Simulation summary

At the HSE06 level, Sc2ClF5 [Imm2] shows a calculated band gap E_g of 6.24 eV.

Experiment gives Ga0.25Al0.75As (alloy, F-43m) a band gap of 2.0 eV (300 K, indirect, Schottky barrier photoresponse). At the HSE06@PBE level, Al3As4Ga [P3m1, No. 156] shows a calculated band gap E_g of 1.86 eV.

According to LDA (VWN), Al3Ru2 [I4/mmm, No. 139] (using the W2Al3 cell parameters) has a calculated band gap E_g of 0.00 eV.

According to HSE06, B2HgS4 [I-4, No. 82] has a calculated band gap E_g of 2.59 eV.